Computed values

Crystal, Space group, Theory, Remark, Result
tetragonal ZnAgPO4, I-4, MS0, doubtful, reciprocal of the direction-averaged inverse hole effective mass 4.385 m0
tetragonal AuPdTi4, P4/mmm, DFT (r2SCAN), -, Bader volume averaged over Ti sites 13.0 Å3; Bader volume averaged over Pd sites 21.6 Å3; Bader volume averaged over Au sites 23.5 Å3
Ga2Al2B3P7, Imm2, PBE0, -, calculated energy band gap 2.0 eV
Sr2YCu2AlO7, Ima2, r2SCAN+U, -, net magnetization 0.0 μ_B/atom
C8H2Cl4O4, C2/m, DD-r2SCANH, -, calculated min. direct gap 6.470 eV
monoclinic IrPdSr2O6, C2/m, DFT (r2SCAN), -, E_f -1.8 eV atom⁻¹
tetragonal Ru5WTa2B2, P4/mbm, DFT (r2SCAN), -, average Bader charge of Ta 1.40 e; average Bader charge of W 0.68 e; average Bader charge of Ru -0.59 e; average Bader charge of B -0.26 e
rhombohedral PbCd6Te7, R3m, PET-OMat-S (machine-learned potential), -, E_f -0.4 eV atom⁻¹